Task: estimate the r2SCAN result for cubic tungsten germanide W3Ge (Pm-3n).
Answer: field gradient Vzz (W) -10.8 ×10²¹ V/m², field gradient's asymmetry (W) 0.00 and field gradient Vzz (Ge) 0.00 ×10²¹ V/m²

Q: What does r²SCAN with HSE06 band edges give for S on F's site in KCaF3 (Pnma) (site 8d at 0.21 0.54 0.71) (remark: further charges may be stable)?
A: The emission width at 300 K (hole capture at charge -1) is 0.68 eV.